First-principles data

We ran HSE06+D3 on Al₂SbSe₄ (space group P4/nnc) and found that its volume of the unit cell is 688.8 Å³ and its number of formula units Z is 4.